Computed values

Task: estimate the MACE-MPA-0 (machine-learned potential) result for SrCaAuSb (space group F-43m).
Answer: bulk elastic modulus 38 GPa